r2SCAN+rVV10 gives monoclinic Hf1 Sc2 Te4 (C2/m, No. 12) a stiffness coefficient c46 of 4.3 GPa.

r2SCAN+SOC predicts that free carriers (electrons) in cubic F6 Hf1 Mg1 (Fm3̄m, No. 225) (remark: The electrons are so heavy that they may hop rather than move in bands, which the calculation assumes) has a thermopower at 600 K for a doping level of 1e+18 cm⁻³ of -886 μV/K, a thermopower at 600 K for a doping level of 1e+19 cm⁻³ of -688 μV/K, a thermopower at 600 K for a doping level of 1e+20 cm⁻³ of -490 μV/K and a thermopower at 600 K for a doping level of 1e+21 cm⁻³ of -291 μV/K.

DFT (r2SCAN) gives tetragonal B1 Ca1 Ru2 Sn2 (P4/mmm, No. 123) a D(E_F) with spin-orbit interaction of 0.32 per eV per atom.

DFT (r2SCAN) predicts that monoclinic Na5 P3 Si1 (P2₁/c, No. 14) has an electron effective mass of 0.90 mₑ.

rev-vdW-DF2 predicts that monoclinic Mn1 Pt1 S4 (C2/m, No. 12) has a volume per atom of 17.7 Å³/atom.

DFT (r2SCAN) gives ThCuIn (F-43m) an optical reflectivity R at 450 nm of 44 %, an optical reflectivity R at 550 nm of 50 %, an optical reflectivity R at 633 nm of 50 % and an optical reflectivity R at 650 nm of 51 %.

r2SCAN+rVV10 gives the (0 1 0) face of orthorhombic B1 Cs1 P4 Si3 (Pbcm, No. 57) a surface electron affinity (semilocal DFT) of 0.14 eV and a surface ionisation energy I at the semilocal level of 1.59 eV.

DFT (r2SCAN) predicts that Ca2Sn3O8 (P63mc) has an energy above the ground-state hull of 81 meV/atom, an atomization energy per atom of 5.09 eV/atom, a ρ of 5.08 g/cm3 and a SOC-corrected formation energy of -2.268 eV/atom.

DFT (r2SCAN) predicts that Ba8InSn2 (C2/m) has a stiffness coefficient c11 of 27.0 GPa, a stiffness coefficient c12 of 11.1 GPa, a stiffness coefficient c13 of 9.3 GPa, a stiffness coefficient c22 of 34.0 GPa, a stiffness coefficient c23 of 11.8 GPa and a stiffness coefficient c33 of 24.6 GPa.

DFT (PBEsol) predicts that a neutral Ir vacancy in IrRh6Zn (P4/mmm) (32-atom cell) has a density of states N(E) averaged over approximately E_F ± 0.4 eV of 1.132 states/eV per atom.

DFT-LDA gives SrIr3Ga2 (P6/mmm) (remark: doubtful) a density of states N(E) averaged over approximately E_F ± 0.2 eV of 0.535 states/eV per atom.

DFT (r2SCAN) gives NiSnTe (Pca21) a ħω_p (intraband, unscreened) of 1.59 eV, a minimum Drude plasma frequency over polarization directions of 1.31 eV, a lowest plasmon energy ħω_pl of 16.73 eV, an α_s (opaque sample) of 41 %, a daylight transmittance of a 10 nm film of 14 % and a hyperbolic window width of 0.00 eV.